AlAuS<sub>2</sub> (space group I-42d, tetragonal) | PET-OMat-S (machine-learned potential) | volume of the conventional unit cell 340.6 Å³ | number of formula units Z 4
AlNaGe (space group P4/nmm, tetragonal) | DFT (PBE) | volume of the conventional unit cell 130.8 Å³ | number of formula units Z 2
In<sub>4</sub>PdSc<sub>5</sub> (space group P4/mmm, tetragonal) | PET-OMAD-S (machine-learned potential) | unit cell volume (Z = 1) 208.0 Å³
MnCdS<sub>2</sub> (space group Cm, monoclinic) | PET-OMat-S (machine-learned potential) | unit cell volume (Z = 2) 192.7 Å³
Ag<sub>2</sub>SrTe<sub>2</sub> (space group I4/mmm, tetragonal) | r2SCAN meta-GGA | cell volume V 278.9 Å³ | number of formula units Z 2
GaAuV<sub>4</sub>C<sub>2</sub> (space group P-6m2, hexagonal) | r2SCAN meta-GGA | volume of the conventional unit cell 96.56 Å³ | number of atoms in the cell 8
Sr<sub>6</sub>PN (space group C2/m, monoclinic) | r²SCAN+rVV10 | volume of the unit cell (16 atoms) 620.3 Å³
CsNa2AsO4 (space group I-42m) | r2SCAN meta-GGA | unit-cell volume (Z = 2) 268.3 Å³ | volume per atom 16.77 Å³